| formula | symmetry | functional | remark | result |
|---|---|---|---|---|
| CaMgF4 | Cmcm, no. 63 | PBE+D3 | - | cell volume V 323.8 Å³; number of formula units Z 4; volume per atom 13.49 Å³ |
| CrRu3 | Imm2 | DFT (r2SCAN) | - | cell volume V (8 atoms) 104.6 Å³ |
| AuCuIn4 | I422 | DFT-PBE | - | cell volume V 260.8 Å³; number of atoms in the cell 12 |
| delafossite CuInO2 | R-3m | r2SCAN+SOC | - | cell volume V (hexagonal axes, 12 atoms) 164.0 Å³; volume per atom 13.67 Å³ |
| Cs2K2Cd2Te3Se | C2 | DFT (r2SCAN) | - | cell volume V 797.8 Å³; number of atoms in the cell 20 |
| RbKAuP | P21/m, no. 11 | MS2 | - | cell volume V (8 atoms) 234.4 Å³; volume per atom 29.30 Å³ |
| RbK2Cu3Bi2 | R-3m, no. 166 | PET-MAD-S 1.6 (machine-learned potential) | - | cell volume V (hexagonal axes, 24 atoms) 722.5 Å³ |
| LaAgGa6 | P4/mmm, no. 123 | hybrid DFT (HSE06) | - | cell volume V (8 atoms) 159.8 Å³; volume per atom 19.98 Å³ |
| MgIn2N2F2 | F-43m, no. 216 | DFT-PBE | - | cell volume V 848.9 Å³; number of atoms in the cell 56 |
| Cr3Zn3O8 | R-3m | DFT (r2SCAN) | - | cell volume V (hexagonal axes, 42 atoms) 436.5 Å³ |
| KLaTiO4 | I4mm, no. 107 | DFT-PBEsol | - | cell volume V (Z = 2) 187.2 Å³ |
| ZrS (zirconium monosulfide) | P4/nmm, no. 129 | DFT-PBEsol | - | cell volume V 69.22 Å³; number of atoms in the cell 4 |
| Ba2CuO2F | R-3m, no. 166 | optB86b-vdW | - | cell volume V (hexagonal axes, 18 atoms) 384.3 Å³ |
| zinc-blende SiGe | - | GFN1-xTB (tight binding) | - | cell volume V 185.1 Å³; number of atoms in the cell 8; volume per atom 23.14 Å³ |
| Au (gold) | - | SevenNet-l3i5 (machine-learned potential) | - | cell volume V 72.52 Å³; number of atoms in the cell 4 |
| KBaAs | F-43m, no. 216 | DFT (r2SCAN) | - | cell volume V (12 atoms) 475.3 Å³ |
| TiNi2Al | Fm-3m | MACE-MPA-0 (machine-learned potential) | - | cell volume V (16 atoms) 203.4 Å³; volume per atom 12.71 Å³ |
| Au2Ir2Te5 | R-3m, no. 166 | r2SCAN+rVV10 | - | cell volume V (hexagonal axes) 629.6 Å³; number of formula units Z 3 |
| Pd2Au8Ag | C2/m | DFT-PBEsol | - | cell volume V 366.9 Å³; number of atoms in the cell 22 |
| cubic thallium(III) oxide | - | r2SCAN+rVV10 | - | cell volume V (Z = 16) 1179 Å³ |
| SnGeSi6 | Pmm2, no. 25 | DFT (r2SCAN) | - | cell volume V (8 atoms) 176.4 Å³ |
| ZrPdSi2 | R-3m | SG4 | - | cell volume V (hexagonal axes) 190.4 Å³; number of formula units Z 3 |
| MnFe2Sn | P4/mmm | MACE-MPA-0 (machine-learned potential) | doubtful: it relaxed to a cell whose proportions differ from the given one's by over 8% | cell volume V (4 atoms) 54.43 Å³ |
| Sc4Ir2Si | R-3m | DFT-PBEsol | - | cell volume V (hexagonal axes, Z = 3) 385.7 Å³ |
| RuPtP | F-43m, no. 216 | DFT (r2SCAN) | - | cell volume V (12 atoms) 172.9 Å³ |
| Cu2Ag7AuAlO2 | P3m1, no. 156 | r2SCAN+rVV10 | - | cell volume V 186.9 Å³; number of formula units Z 1 |
| ZrN | F-43m | DFT (LDA) | - | cell volume V (Z = 4) 117.3 Å³ |
| BaVS3 (barium vanadium sulfide) | Cmc21, no. 36 | DFT (r2SCAN) | - | cell volume V (Z = 4) 466.8 Å³ |
| Rh7Ir2 | P-31m, no. 162 | DFT (r2SCAN) | - | cell volume V (Z = 1) 124.4 Å³; volume per atom 13.82 Å³ |
| AlB3N2Sb2 | Pmm2 | rev-vdW-DF2 | - | cell volume V (8 atoms) 120.3 Å³; volume per atom 15.04 Å³ |
| Co2Cu3Al2 | R3m | EAM (force field) | - | cell volume V (hexagonal axes) 271.6 Å³; number of atoms in the cell 21 |
| Au2Br3Cl | Pm | rVV10 | - | cell volume V 170.6 Å³; number of atoms in the cell 6 |